First-principles data

| Compound | Symmetry | Case | Theory | Remark | Result |
|---|---|---|---|---|---|
| TiAl2Sr3O8 | P-3m1 | - | r2SCAN | - | distance to the convex hull 82 meV/atom; E_coh 6.11 eV/atom; ρ 4.49 g/cm^3 |
| Ni4Sc7Y3 | C2/m | - | r2SCAN | - | DOS at the Fermi level 0.74 per eV per atom |
| Ba3BO3P | P63/mmc | electrons | r2SCAN with spin–orbit coupling | - | highest power factor normalised by the relaxation time at 300 K 8.8 ×10¹⁰ W/(m K² s); highest power factor normalised by the relaxation time at 600 K 24 ×10¹⁰ W/(m K² s) |
| K2NaInCl6 | P21/c | - | r2SCAN+rVV10 | - | distance to the convex hull 0.0 meV/atom; E_coh 3.33 eV/atom; ρ 2.71 g/cm^3 |
| (100) GaCu2F6 surface | Pnnm | outermost layer 2 F, subsurface F | r2SCAN | - | displacement of surface fluorine atoms away from the middle of the slab -0.38 Å |
| Sr6BiAlB6O18 | R-3 | - | Boltzmann equation in r2SCAN | - | wave-like tunneling fraction of the lattice thermal conductivity at 300 K from the Boltzmann transport equation with r2SCAN 25.26 %; r2SCAN Boltzmann-transport lattice thermal conductivity anisotropy (highest/lowest direction) at 300 K 1.17; minimum principal component of κph(300 K) from the BTE at the r²SCAN level 1.55 W/(m K); r2SCAN average phonon linewidth-to-frequency ratio at 300 K 3.3 %; mean κ_lat at T = 300 K obtained by solving the phonon Boltzmann equation with r2SCAN force constants 1.64 W/(m K) |
| Li2PoBr6 | P-31m | - | r2SCAN+rVV10 shifted to the HSE06 gap | - | n∞ 2.25; ion-clamped dielectric constant 5.08; n(589 nm) 2.42; long-wavelength refractive-index anisotropy 0.069; birefringence Δn at 589 nm 0.085; Abbe number 9.4 |
| Pb2LaNbO6 | C2/m | - | mBJ | - | theoretical Eg^dir 3.312 eV |
| U3O8 | Cmmm | - | r2SCAN+U | - | 11 component of the elastic stiffness tensor in Voigt notation 281 GPa; 12 component of the elastic stiffness tensor in Voigt notation 149 GPa; 13 component of the elastic stiffness tensor in Voigt notation 31.7 GPa; 22 component of the elastic stiffness tensor in Voigt notation 401 GPa; 23 component of the elastic stiffness tensor in Voigt notation 40.9 GPa; 33 component of the elastic stiffness tensor in Voigt notation 537 GPa |
| C4H6As10 | P21/c | - | HSE06+D3(BJ) | - | theoretical Eg^dir 0.705 eV |
| Y3Si5/Cd2SeTe(110) metal-semiconductor junction | - | - | r2SCAN with HSE06 band edges | this method failed a lab check: a barrier's change between two contacts on one III–V crystal; this method failed a lab check: a barrier's change between two nitrides or other such compounds on Si or Ge | n-type SBH -0.375 eV; p-type SBH 1.47 eV |
| Ga5Co4V | P4/mmm | - | r2SCAN | - | 11 component of the elastic stiffness tensor in Voigt notation 279 GPa; 12 component of the elastic stiffness tensor in Voigt notation 85.7 GPa; 13 component of the elastic stiffness tensor in Voigt notation 123 GPa; 33 component of the elastic stiffness tensor in Voigt notation 203 GPa; 44 component of the elastic stiffness tensor in Voigt notation 120 GPa; 66 component of the elastic stiffness tensor in Voigt notation 92.2 GPa |
| VNb2B6 | P6/mmm | - | r2SCAN | - | average Nb Bader charge 1.41 e; average V Bader charge 1.31 e; average B Bader charge -0.69 e |
| Al3CuAs2Te2 | P-4m2 | on the lattice of CuGa3As2Te2 | SevenNet-l3i5 (machine-learned potential) | - | lowest Γ-point phonon frequency excluding acoustic modes (imaginary reported as negative) 52.68 1/cm |
| Sn5Te6 | C2/m | point defect Sb_Sn (site 1 of 3), 1 in 15 | r2SCAN+rVV10 | - | DOS within ~0.4 eV of EF 0.405 states/eV per atom |
| triclinic CaHPO4 | P1 | electrons | r2SCAN with spin–orbit coupling | - | thermoelectric power at 600 K and a carrier density of 1e+18 cm⁻³ -503 μV/K; thermoelectric power at 600 K and a carrier density of 1e+19 cm⁻³ -307 μV/K; thermoelectric power at 600 K and a carrier density of 1e+20 cm⁻³ -132 μV/K |
| Tl2CrFCl3 | Immm | - | HSE06 | - | V/N 26 Å3/atom |
| VSb3P4O16 | Pm | - | HSE06 | - | theoretical VBM–CBM gap 2.6 eV |
| AlTaGe | P4/nmm | - | HSE06 | doubtful: it includes the strain energy of another functional's geometry | heat of formation -0.2 eV/atom |
| Fm-3m Na2Te(111) on P-3m1 Ba5Ta4O15(0001) | - | - | r2SCAN+rVV10 with HSE06 band edges | - | barrier height for holes going from Na2Te to Ba5Ta4O15 3.04 eV; barrier height for electrons going from Ba5Ta4O15 to Na2Te 1.41 eV |
| Cu2As | P4/nmm | - | PET-OMat-S (machine-learned potential) | - | heat of formation 0.0 eV/atom |
| MgTb2S4 | Fd-3m | - | r2SCAN | - | G 26 GPa; Young's modulus E 70 GPa |
| CrCaKO4 | P21/m | - | r2SCAN+U | - | average K Bader charge 0.88 e; average Ca Bader charge 1.61 e; average Cr Bader charge 2.04 e; average O Bader charge -1.13 e |
| Rb2Se2 | P-62m | point defect S_Se, site 2e at 0 0 0.3, in the growth that favours it most | r2SCAN+rVV10 with HSE06 band edges | - | formation energy with the Fermi level at midgap 0.08 eV |
| CdPd2Gd2 | P4/mbm | - | r2SCAN | - | V/N 22 Å3/atom |
| C14H16O4Se | C2/c | - | r2SCAN+rVV10 | - | 4p-projected electron count per Se site in the occupied bands 2.8; selenium 4p band centre (filled states only, valence band top at zero) -4.34 eV |
| Pt3Zr3Sb4 | I-43d | 121Sb Mössbauer spectrum | r2SCAN | - | Sb Mössbauer shift δ (w.r.t. InSb) 1.27 mm/s; quadrupole coupling eQV_zz at the Sb site 6.63 mm/s; Vzz at the Sb nucleus -15.1 ×10²¹ V/m²; quadrupole asymmetry parameter for antimony 0.00 |
| NiCo2FeB4 | Pm | point defect Ga_B (site 3 of 4), 1 in 16 | AM05 | - | DOS within ~0.4 eV of EF 0.441 states/eV per atom |
| Ga11La3 | Immm | - | r2SCAN | - | reflectance at 450 nm 63 %; reflectance at 550 nm 63 %; reflectance at 633 nm 65 %; reflectance at 650 nm 65 % |
| Sr6YMnB6O18 | P-1 | - | r2SCAN+U | - | B/G 1.87; longitudinal sound velocity vL 5.87 km/s; transverse acoustic velocity 3.28 km/s; average sound velocity 3.65 km/s; Debye temperature (ΘD) 471 K; theoretical minimum κL 1.3 W/(m K) |
| Al5Co4Cr | P4/mmm | - | r2SCAN | - | 3d-projected electron count per Cr site in the occupied bands 5.1; normalized first moment of the occupied Cr 3d projected density of states about EF -2.23 eV; 3d-projected electron count per Co site in the occupied bands 8.1; normalized first moment of the occupied Co 3d projected density of states about EF -2.11 eV; 3p-projected electron count per Al site in the occupied bands 2.3; normalized first moment of the occupied Al 3p projected density of states about EF -4.32 eV |
| U3SrCs2Se8 | R3m | - | r2SCAN+rVV10 | - | hole effective mass in the ab plane 6.5 mₑ |